{"formula": "Na4NiSeO6", "sg": "C2, monoclinic", "xc": "r2SCAN+U", "unit cell volume (Z = 2) [Å³]": 256.1}
{"formula": "chalcopyrite MgGeSb2", "xc": "PET-OMat-S+D3(BJ) (machine-learned potential)", "conventional cell volume (16 atoms) [Å³]": 498.1, "volume per atom [Å³]": 31.13}
{"formula": "Cs2ScGaTe4", "sg": "Fddd, orthorhombic", "xc": "r2SCAN+rVV10", "conventional cell volume (Z = 8) [Å³]": 2681}
{"formula": "BeZn2Te3", "sg": "Imm2, orthorhombic", "xc": "PBEsol", "cell volume (12 atoms) [Å³]": 309.6}
{"formula": "KLiBi2O6", "sg": "R3, rhombohedral", "xc": "MACE-MPA-0 (machine-learned potential)", "unit cell volume (hexagonal axes) [Å³]": 431.0, "number of formula units Z": 3}
{"formula": "HfNb2MnP2", "sg": "Pmn21, orthorhombic", "xc": "MACE-MPA-0 (machine-learned potential)", "conventional cell volume [Å³]": 181.5, "number of atoms in the cell": 12}
{"formula": "Na4AgF4Br", "sg": "Cm, monoclinic", "xc": "HSE06", "volume of the unit cell (20 atoms) [Å³]": 331.4}
{"formula": "Li2PbGeSe4", "sg": "I-42m, tetragonal", "xc": "PBEsol", "cell volume V [Å³]": 370.2, "number of atoms in the cell": 16, "volume per atom [Å³]": 23.14}
{"formula": "MoSn5Se2", "sg": "P-3m1, trigonal", "xc": "r2SCAN+rVV10", "unit cell volume [Å³]": 400.3, "number of atoms in the cell": 16}
{"formula": "Pb2Zn2S3Te", "sg": "R3m, rhombohedral", "xc": "HSE06", "unit cell volume (hexagonal axes) [Å³]": 679.6, "number of atoms in the cell": 24, "volume per atom [Å³]": 28.32}
{"formula": "CaCN2", "sg": "R-3m, rhombohedral", "xc": "PBEsol", "unit-cell volume (hexagonal axes, Z = 3) [Å³]": 170.8, "volume per atom [Å³]": 14.24}
{"formula": "ZrHfMo", "sg": "I4mm", "xc": "MACE-MPA-0 (machine-learned potential)", "unit cell volume (6 atoms) [Å³]": 122.0}